Calculated properties

[r²SCAN] CoNi2V (I-4m2): lightness in the CIE L*a*b* color space = 85, color coordinate a* = 1, CIELAB yellow-blue coordinate b* = -5, CIELAB chroma C* = 5
[r²SCAN] BaZnGa3 (I4mm): lightness in the CIE L*a*b* color space = 80, color coordinate a* = 2, CIELAB yellow-blue coordinate b* = 1, CIELAB chroma C* = 3